DFT results

Compound	Symmetry	Case	Theory	Remark	Result	experiment
thiospinel CoRh2S4	-	-	r2SCAN shifted to the HSE06 gap	-	coefficient of direct absorption for 589 nm light 81 per μm; theoretical maximum power conversion efficiency of a 0.5 μm thick solar cell from direct absorption 27.9 %	-
Ba2CaRe2N6	C2/m, No. 12	-	DFT-r2SCAN	-	closest Re–N contact distance 1.77 angstrom; closest Ca–N contact distance 2.42 angstrom; closest Ba–N contact distance 2.88 angstrom	-
Th2(BO4)(PO4)	P2_1/c, No. 14	-	DFT-r2SCAN	-	shear modulus G 61.3 GPa; Young's modulus of elasticity 162 GPa; negative ratio of transverse to axial strain 0.32; density 7.73 g/cc; bulk modulus 142 GPa; A^U 0.43	density = 7.82 g/cm³ (monoclinic, single crystal, calculated from X-ray cell)
Sc3RhAl3Si2	P-62m, No. 189	-	DFT-r2SCAN	-	plasma energy ħω_p 2.8 eV; Fermi velocity vF (rms) 0.41 ×10⁶ m/s; total DOS at the Fermi level (both spins) 0.30 per eV per atom; λe-ph 0.29; electron-phonon coupling parameter for transport 0.31; phonon energy at 50% of the integrated transport EPC strength λtr 23 meV	-
KCrAs2O7	P-1, No. 2	-	r2SCAN+U	-	energy separation to the next valence band of the same spin 0.03 eV	-
In(101) on MoN(10−11) (δ-MoN structure)	-	-	r2SCAN+rVV10	-	work of separation 2.13 J m⁻²; metal–substrate work of adhesion Wa (not exceeding 2σ_metal) 1.03 J m⁻²; contact angle θ 0 °; vertical distance across the interface 2.15 angstrom	-
BaMgAg	Pnma, No. 62	-	DFT-r2SCAN	-	ρ × λ (worst axis) 34.1 ×10⁻¹⁶ Ω m²	-
Rb3PrTb2Se6	C2/m, No. 12	-	r2SCAN+rVV10	4f levels left out	E above hull 3 meV/atom; density 5.29 g/cc	-
Ba2(C3O3N3)(OCN)	P-1, No. 2	hole transport	HSE06 with spin–orbit coupling	The holes are so heavy that they may hop rather than move in bands, which the calculation assumes	thermoelectric power at 900 K and a carrier density of 1e+18 cm⁻³ 819 μV K⁻¹; thermoelectric power at 900 K and a carrier density of 1e+19 cm⁻³ 621 μV K⁻¹; thermoelectric power at 900 K and a carrier density of 1e+20 cm⁻³ 423 μV K⁻¹; thermoelectric power at 900 K and a carrier density of 1e+21 cm⁻³ 226 μV K⁻¹	-
Al2TeSe2	I41md	at 300 K	r2SCAN+rVV10	-	phonon frequency below which 50% of the heat is carried for a grain size of 100 nm 44 cm-1; phonon frequency below which 90% of the heat is carried for a grain size of 100 nm 142 cm-1	-
CaBe2N2	I4/mcm	-	DFT-PBEsol	-	stiffness matrix element C33 124.6 GPa; stiffness matrix element C44 42.93 GPa; isotropic Poisson ratio (VRH) 0.262; longitudinal wave speed cL in a polycrystal 8.648 km/s; polycrystalline shear wave velocity 4.914 km/s; Debye temperature (elastic) 746.4 K	-
Sc6PTe5	C2/m, No. 12	-	DFT-r2SCAN	-	volume 24.6 A^3/atom	-
BeCu2GeS4	I-4, No. 82	-	DFT-HSE06	-	density 4.042 g/cc; mean nearest-neighbor separation 2.178 angstrom; a-axis lattice constant 5.246 angstrom; length of lattice vector c 10.06 angstrom; ⟨d⟩ from the Cu site to its 4 NNs 2.315 angstrom	-
PrIr4B4	P4_2/n, No. 86	-	DFT-r2SCAN	-	volume 13.0 A^3/atom	-
Ti3RhCo2	P4/mmm, No. 123	-	PET-OMat-S (machine-learned potential)	-	lowest optical-branch frequency at the BZ center (negative for an imaginary mode) 89.90 cm-1	-
Ti3AlC (100) (Pm-3m)/AgIn5Se8 (001) (P-42m)	-	-	r2SCAN+rVV10	this method failed a lab check: work of separation	work of separation 2.33 J m⁻²	-